First-principles data

Formula, Symmetry, Theory, Result
Ca5Ag6In, Immm, r²SCAN, energy above hull 80 meV/atom; cohesive energy 2.77 eV/atom; states at Fermi level 0.52 per eV per atom; unenhanced Sommerfeld coefficient 14.8 mJ/(mol K²); density 5.56 g/cm³
ScCuAu, I4mm, r²SCAN, energy above hull 9 meV/atom; cohesive energy 4.37 eV/atom; states at Fermi level 0.34 per eV per atom; unenhanced Sommerfeld coefficient 2.40 mJ/(mol K²); density 10.16 g/cm³; formation energy with spin-orbit coupling -0.604 eV/atom
Fe2Ni5, C2/c, r²SCAN, energy above hull 74 meV/atom; cohesive energy 4.71 eV/atom; states at Fermi level 0.88 per eV per atom; unenhanced Sommerfeld coefficient 14.49 mJ/(mol K²); density 8.79 g/cm³
Ca2CuAu3Ge4, P-4m2, r²SCAN, energy above hull 58 meV/atom; cohesive energy 3.81 eV/atom; states at Fermi level 0.33 per eV per atom; unenhanced Sommerfeld coefficient 7.9 mJ/(mol K²); density 8.61 g/cm³; formation energy with spin-orbit coupling -0.447 eV/atom